Y7Pd3 (P63mc); r²SCAN; mean Bader basin volume (Y) 22.8 Å³; mean Bader basin volume (Pd) 37.3 Å³
B2Co5Nb3 (#127); r²SCAN; mean Bader basin volume (Nb) 13.2 Å³; mean Bader basin volume (Co) 11.9 Å³; mean Bader basin volume (B) 8.3 Å³
ScY2 (#160); r²SCAN; mean Bader basin volume (Y) 30.4 Å³; mean Bader basin volume (Sc) 27.6 Å³
Al4ScTa (#216); r²SCAN; mean Bader basin volume (Sc) 11.3 Å³; mean Bader basin volume (Ta) 22.4 Å³; mean Bader basin volume (Al) 16.4 Å³
Ga7LaZn5 (#44); r²SCAN; mean Bader basin volume (La) 22.3 Å³; mean Bader basin volume (Zn) 15.3 Å³; mean Bader basin volume (Ga) 18.2 Å³
GePdTi6 (#200); r²SCAN; mean Bader basin volume (Ti) 13.1 Å³; mean Bader basin volume (Pd) 25.4 Å³; mean Bader basin volume (Ge) 23.9 Å³
Fe2NiPt6 (#69); r²SCAN; mean Bader basin volume (Fe) 9.3 Å³; mean Bader basin volume (Ni) 10.0 Å³; mean Bader basin volume (Pt) 16.6 Å³
MgAg2Zn9 (P6/mmm); r²SCAN; mean Bader basin volume (Mg) 6.4 Å³; mean Bader basin volume (Ag) 17.5 Å³; mean Bader basin volume (Zn) 16.1 Å³
MoSb4V4 (#87); r²SCAN; mean Bader basin volume (V) 11.8 Å³; mean Bader basin volume (Mo) 18.1 Å³; mean Bader basin volume (Sb) 27.7 Å³
InTi2Zr (#123); r²SCAN; mean Bader basin volume (Zr) 19.5 Å³; mean Bader basin volume (Ti) 15.8 Å³; mean Bader basin volume (In) 28.2 Å³
F8Hg2Sn (#12); r²SCAN; mean Bader basin volume (Hg) 17.2 Å³; mean Bader basin volume (Sn) 9.2 Å³; mean Bader basin volume (F) 14.3 Å³
C9H13Cl2CuN3 (#2); r2SCAN+rVV10; mean Bader basin volume (N) 12.5 Å³; mean Bader basin volume (H) 5.8 Å³; mean Bader basin volume (Cu) 11.2 Å³; mean Bader basin volume (C) 9.7 Å³; mean Bader basin volume (Cl) 32.7 Å³
MnSnI4 (C2/m); r2SCAN+U+rVV10; mean Bader basin volume (Mn) 14.1 Å³; mean Bader basin volume (Sn) 24.7 Å³; mean Bader basin volume (I) 46.4 Å³
Ca2In3Pd2 (#12); r²SCAN; mean Bader basin volume (Ca) 14.8 Å³; mean Bader basin volume (Pd) 26.1 Å³; mean Bader basin volume (In) 26.2 Å³
Sr2Pt4Sn3Bi (P-4m2); r²SCAN; mean Bader basin volume (Sr) 19.5 Å³; mean Bader basin volume (Pt) 27.5 Å³; mean Bader basin volume (Sn) 21.5 Å³; mean Bader basin volume (Bi) 25.2 Å³
Ca2MoO6Ti (#2); r2SCAN+U; mean Bader basin volume (Ca) 11.4 Å³; mean Bader basin volume (Ti) 6.8 Å³; mean Bader basin volume (Mo) 10.2 Å³; mean Bader basin volume (O) 12.7 Å³
VAs (Cmcm); r²SCAN; mean Bader basin volume (V) 10.6 Å³; mean Bader basin volume (As) 22.1 Å³
CeNSb (#129); r²SCAN; mean Bader basin volume (Ce) 19.0 Å³; mean Bader basin volume (Sb) 32.2 Å³; mean Bader basin volume (N) 14.6 Å³
C2H3CuO2 (#11); r2SCAN+rVV10; mean Bader basin volume (Cu) 13.6 Å³; mean Bader basin volume (H) 6.1 Å³; mean Bader basin volume (C) 7.1 Å³; mean Bader basin volume (O) 13.3 Å³
Cl8HgMn4 (#12); r2SCAN+U; mean Bader basin volume (Hg) 42.3 Å³; mean Bader basin volume (Mn) 11.4 Å³; mean Bader basin volume (Cl) 28.7 Å³
Al2GeTi6 (#189); r²SCAN; mean Bader basin volume (Ti) 13.5 Å³; mean Bader basin volume (Al) 23.2 Å³; mean Bader basin volume (Ge) 23.3 Å³
Ga3La4Ni (#25); r²SCAN; mean Bader basin volume (La) 26.5 Å³; mean Bader basin volume (Ni) 22.3 Å³; mean Bader basin volume (Ga) 27.8 Å³
BaPd2In (R-3m); r²SCAN; mean Bader basin volume (Ba) 29.2 Å³; mean Bader basin volume (Pd) 25.3 Å³; mean Bader basin volume (In) 24.1 Å³
FeIr5Rh6 (#71); r²SCAN; mean Bader basin volume (Fe) 9.7 Å³; mean Bader basin volume (Rh) 13.4 Å³; mean Bader basin volume (Ir) 15.2 Å³
K2O4OsRb2 (#12); r²SCAN; mean Bader basin volume (Rb) 26.1 Å³; mean Bader basin volume (K) 20.3 Å³; mean Bader basin volume (Os) 20.4 Å³; mean Bader basin volume (O) 16.9 Å³
CaInY (#194); r²SCAN; mean Bader basin volume (Ca) 16.3 Å³; mean Bader basin volume (Y) 21.2 Å³; mean Bader basin volume (In) 50.0 Å³
Y2Zn5In (Cmcm); r²SCAN; mean Bader basin volume (Y) 16.9 Å³; mean Bader basin volume (Zn) 18.4 Å³; mean Bader basin volume (In) 30.4 Å³
Sr4Ni3O9 (P321); r2SCAN+U; mean Bader basin volume (Sr) 15.8 Å³; mean Bader basin volume (Ni) 8.0 Å³; mean Bader basin volume (O) 12.6 Å³